According to r²SCAN, RuPd2Pt8 (C2/m, #12) has a states at the Fermi level of 1.24 per eV per atom. At the r2SCAN+rVV10 level, La3SbN (Cmmm, #65) shows a states at the Fermi level of 0.60 per eV per atom. According to r²SCAN, Y6AsP3S2 (C2/m) has a states at the Fermi level of 0.25 per eV per atom. At the r²SCAN level, Ta3Cr (Immm) shows a states at the Fermi level of 0.91 per eV per atom. According to r²SCAN, Cu2Au4Al3 (C2/c) has a states at the Fermi level of 0.27 per eV per atom. At the r²SCAN level, SrMgPd2Al (I-4m2, #119) shows a states at the Fermi level of 0.41 per eV per atom. According to r²SCAN, NaGdRhH6 (F-43m) has a states at the Fermi level of 0.18 per eV per atom. According to r²SCAN, Pd3Cu2Ga (Cmmm, #65) has a states at the Fermi level of 0.27 per eV per atom. At the r²SCAN level, ErPdGe (Imm2, #44) shows a states at the Fermi level of 0.35 per eV per atom. At the r²SCAN level, Zr2FeCu (P4/mmm, #123) shows a states at the Fermi level of 0.82 per eV per atom. At the r²SCAN level, HfTaSi2As2 (P4mm, #99) shows a states at the Fermi level of 0.23 per eV per atom. At the r²SCAN level, Sm3Zn11 (Immm, #71) shows a states at the Fermi level of 0.44 per eV per atom.